Task: estimate the DFT (PBEsol) result for Ge2PbSn (space group Pmm2, no. 25).
Answer: unit-cell volume (4 atoms) 95.96 Å³

Q: What does optB86b-vdW give for Ba3ClO10P3 (space group Pca2_1, no. 29)?
A: The unit-cell volume is 1123 Å³, the number of atoms in the cell is 68 and the volume per atom is 16.52 Å³.

Q: What does r2SCAN+rVV10 give for CaLaNi (space group Immm, no. 71)?
A: The unit-cell volume (Z = 4) is 346.4 Å³ and the volume per atom is 28.87 Å³.

Q: What does PET-MAD-S 1.6 (machine-learned potential) give for AgAl2Cu2 (space group P4/m, no. 83)?
A: The unit-cell volume is 138.1 Å³ and the number of formula units Z is 2.

Q: What does SevenNet-0 (machine-learned potential) give for HgReO3 (space group Pm-3m)?
A: The unit-cell volume is 62.11 Å³ and the number of atoms in the cell is 5.

Q: What does PET-OMat-S (machine-learned potential) give for Cl6CoMnTl2 (space group P-3m1, no. 164)?
A: The unit-cell volume is 265.6 Å³ and the number of atoms in the cell is 10.

Task: estimate the vdW-DF-C09 result for Ca3O4Sr (space group Pm-3m, no. 221).
Answer: unit-cell volume 116.3 Å³ and number of formula units Z 1

Task: estimate the r2SCAN+U result for Ba2FeAlO6 (space group P63mc).
Answer: unit-cell volume 251.6 Å³ and number of atoms in the cell 20

Q: What does r2SCAN meta-GGA give for RhPt2Cu (space group Cmmm)?
A: The unit-cell volume is 112.3 Å³ and the number of formula units Z is 2.

Task: estimate the r2SCAN meta-GGA result for Rb4InGa5 (space group Imm2).
Answer: unit-cell volume 619.0 Å³, number of formula units Z 2 and volume per atom 30.95 Å³

Task: estimate the r2SCAN meta-GGA result for AsGa3S3 (space group Pc, no. 7).
Answer: unit-cell volume (14 atoms) 315.7 Å³

Q: What does MACE-MPA-0 (machine-learned potential) give for NaBa4Ta3O12 (space group Im-3m)?
A: The unit-cell volume is 589.1 Å³ and the number of atoms in the cell is 40.

Task: estimate the r2SCAN meta-GGA result for HfTa3 (space group P4/mmm, no. 123).
Answer: unit-cell volume (4 atoms) 75.59 Å³

Task: estimate the r2SCAN meta-GGA result for FeNiSi (space group Pnma, no. 62).
Answer: unit-cell volume 136.7 Å³, number of formula units Z 4 and volume per atom 11.39 Å³

Q: What does DFT-LDA give for In2SbAs (space group Pmm2)?
A: The unit-cell volume is 369.9 Å³ and the number of formula units Z is 3.

Task: estimate the DFT (PBEsol) result for Ba6HfO14Zr3 (space group Amm2, no. 38).
Answer: unit-cell volume 753.0 Å³ and number of formula units Z 2

Task: estimate the SevenNet-0 (machine-learned potential) result for Y2Zr3Al3 (space group Amm2).
Answer: unit-cell volume (16 atoms) 360.9 Å³

Q: What does AM05 give for SiGe (space group Cm)?
A: The unit-cell volume is 258.2 Å³ and the number of formula units Z is 6.

Task: estimate the r2SCAN meta-GGA result for AlLaNb2O8 (space group Cm, no. 8).
Answer: unit-cell volume 347.3 Å³ and number of formula units Z 2

Q: What does r2SCAN meta-GGA give for GeSi2Sn (space group P-4m2, no. 115)?
A: The unit-cell volume is 96.62 Å³ and the number of atoms in the cell is 4.

Task: estimate the SevenNet-0 (machine-learned potential) result for Al3IrNi2Y3 (space group P-62m, no. 189).
Answer: unit-cell volume (9 atoms) 168.5 Å³ and volume per atom 18.72 Å³

Q: What does DFT (PBEsol) give for AgO2Y (space group P6_3/mmc, no. 194)?
A: The unit-cell volume (Z = 2) is 129.1 Å³.

Task: estimate the revTPSS result for C4TiW3 (space group Cmm2, no. 35).
Answer: unit-cell volume (16 atoms) 165.5 Å³

Task: estimate the HSE06 hybrid DFT result for Co7K9O16 (space group P2, no. 3).
Answer: unit-cell volume (32 atoms) 521.9 Å³